DFT results

Crystal	Space group	System	Method	Work function Φ [eV]
Ba3Cd2Bi2Sb2	C2/m	(001) surface	r2SCAN+rVV10	3.41
monoclinic Ga7CuRu2Fe2	C2	(10-1)-oriented surface	r²SCAN	4.63
orthorhombic V3GeC	Cmcm	(010)-oriented surface, half a plane of Ge termination above 2 V	r²SCAN	4.48
cubic VCuO3	Im-3	(111)-oriented surface, Cu2O2 (out of Cu4O6) termination above 3 O	r²SCAN	5.67
monoclinic AgGe2As3	Cc	(110)-oriented surface, Ag termination above As and Ge	r²SCAN	4.86
monoclinic Co2Y2Si2C	C2/m	(111)-oriented surface	r²SCAN	3.63
trigonal HgHfSc3B7	P-3m1	(0001)-oriented surface	r²SCAN	4.38
cubic AlVOs2	Fm-3m	(110)-oriented surface	r²SCAN	4.87
CaNiZn2	Cmcm	(010) surface, no spin	r²SCAN	2.50
orthorhombic Sc2Te	Pnma	(101)-oriented surface, Te termination above Sc and Te	r²SCAN	3.18
LaCuGe2	Cmcm	(001) surface	r²SCAN	3.73
LaCo2	P6/mmm	(11-20) surface, 9.7 Å film	AM05	2.80